First-principles data

DFT (PBEsol) predicts that LaCeTiAlO6 (space group R3) has a mass per unit volume of 6.588 g/cc, a mean nearest-neighbor separation of 2.011 angstrom, an a-axis length of 5.479 angstrom, an average distance between La and its 9 nearest neighbours of 2.620 angstrom and an average distance between Ce and its 9 nearest neighbours of 2.614 angstrom. r2SCAN+rVV10 predicts that melt-quenched amorphous Pb0.26Al0.17Bi0.12Te0.45O1.595 (remark: a learned potential made the glass) has a dens. of 6.33 g/cc. DFT (PBEsol) predicts that LuAlH6 (space group R-3m) has a mass per unit volume of 5.537 g/cc, a mean nearest-neighbor separation of 1.777 angstrom, an a-axis length of 6.078 angstrom, a lattice parameter c of 5.849 angstrom and an average distance from the Lu site to its 12 nearest neighbors of 2.221 angstrom. r2SCAN meta-GGA predicts that Sr2Ni12As7 (space group P-6) has a mass per unit volume of 7.87 g/cc, a formation energy ΔEcp relative to the most competing phases of 62 meV per atom, a cohesive energy of 4.22 eV atom⁻¹ and a N(EF) of 0.71 per eV per atom. r2SCAN meta-GGA predicts that Bi2CrO6 (bismuth chromium oxide) (space group Aea2) has a mass per unit volume of 7.55 g/cc. r2SCAN meta-GGA predicts that Ti3IrPtIn3 (space group P-6) has a mass per unit volume of 10.2 g/cc. DFT (PBEsol) predicts that intermetallic CoNi4Ir7 (space group Cmmm) has a mass per unit volume of 18.00 g/cc, a mean nearest-neighbor separation of 2.545 angstrom, an a-axis length of 5.233 angstrom, a cell length b of 15.60 angstrom, a lattice parameter c of 3.705 angstrom and an average distance between Ni and its 12 nearest neighbours of 2.592 angstrom. r2SCAN meta-GGA gives VAl14 (space group P42/mnm) a mass per unit volume of 2.99 g/cc, a formation energy ΔEcp relative to the most competing phases of 93 meV per atom, a cohesive energy of 3.66 eV atom⁻¹ and a N(EF) of 0.42 per eV per atom. r2SCAN meta-GGA gives LuSi2NbO8 (space group I-4) a mass per unit volume of 6.391 g/cc, a mean nearest-neighbor separation of 1.729 angstrom, an a-axis length of 4.713 angstrom, a lattice parameter c of 10.58 angstrom and an average distance from the Lu site to its 8 nearest neighbors of 2.275 angstrom. r2SCAN meta-GGA gives V5Sn (space group Cmmm) a mass per unit volume of 7.06 g/cc. r2SCAN+rVV10 gives At2Br (space group C2) a mass per unit volume of 6.65 g/cc and a SOC-corrected formation energy of -0.122 eV atom⁻¹. r2SCAN meta-GGA predicts that amorphous Co62B17Fe14Ni7 (remark: a learned potential made the glass) has a dens. of 8.27 g/cc. r2SCAN meta-GGA gives Cu2HgSnTe2Se2 (space group Fmm2) a mass per unit volume of 6.501 g/cc, a mean nearest-neighbor separation of 2.533 angstrom, an a-axis length of 8.580 angstrom, a cell length b of 8.600 angstrom, a lattice parameter c of 11.90 angstrom and an average distance between Te and its 4 nearest neighbours of 2.679 angstrom. r2SCAN meta-GGA predicts that LiBa3Ru2O9 (lithium barium ruthenium oxide) (space group Cmcm) has a mass per unit volume of 6.19 g/cc, a formation energy ΔEcp relative to the most competing phases of -53 meV per atom and a cohesive energy of 5.21 eV atom⁻¹. r2SCAN meta-GGA gives intermetallic Co2NiGa (space group Cmcm) a mass per unit volume of 8.99 g/cc. r2SCAN meta-GGA predicts that LaPt2GaGe (lanthanum platinum gallium germanide) (space group P4/nmm) has a mass per unit volume of 11.5 g/cc. r2SCAN+rVV10 predicts that melt-quenched amorphous Ta0.73Ti0.19Zr0.08O2.365 (remark: a learned potential made the glass) has a mass density ρm of 6.874 g/cc, a Young's modulus of 93.460 GPa, a mean number of nearest neighbours around a cation of 5.722, an average bond length of 1.971 angstrom and a formation energy per atom of -3.111 eV atom⁻¹. DFT (PBEsol) gives MgSnSe2 (space group P-3m1) a mass per unit volume of 5.238 g/cc, a mean nearest-neighbor separation of 2.824 angstrom, an a-axis length of 4.007 angstrom, a lattice parameter c of 6.863 angstrom and an average distance from the Sn site to its 6 nearest neighbors of 3.007 angstrom. r2SCAN meta-GGA predicts that BiPO4 (space group I41/a) has a mass per unit volume of 7.16 g/cc and a cohesive energy of 4.88 eV atom⁻¹. In experiments on BiPO4 (P21/m), the density is 6.323 g/cm³. r2SCAN meta-GGA predicts that Ti4NiBi2 (space group I4/mcm) has a mass per unit volume of 8.16 g/cc, a formation energy ΔEcp relative to the most competing phases of -45 meV per atom, a cohesive energy of 4.33 eV atom⁻¹ and a N(EF) of 0.41 per eV per atom. r2SCAN+rVV10 predicts that amorphous AlGeLaOx (Al:Ge:La = 85:10:5) (remark: a learned potential made the glass) has a mass density ρm of 3.597 g/cc, a Young's modulus of 134.685 GPa, a mean number of nearest neighbours around a cation of 4.683, an average bond length of 1.862 angstrom and a formation energy per atom of -3.083 eV atom⁻¹. r2SCAN+rVV10 predicts that Yb2ZnSe4 (ytterbium zinc selenide) (space group Fd-3m) has a mass per unit volume of 6.71 g/cc. r2SCAN+rVV10 gives K2ThSb2 (potassium thorium antimonide) (space group Ibam) (ISPIN = 1) a mass per unit volume of 4.03 g/cc and a cohesive energy of 3.33 eV atom⁻¹. r2SCAN+D3(BJ) predicts that ScInSe3 (scandium indium selenide) (space group R3m) has a mass per unit volume of 4.982 g/cc, a mean nearest-neighbor separation of 2.594 angstrom, an a-axis length of 3.992 angstrom, a lattice parameter c of 28.74 angstrom and an average distance from the Sc site to its 6 nearest neighbors of 2.720 angstrom.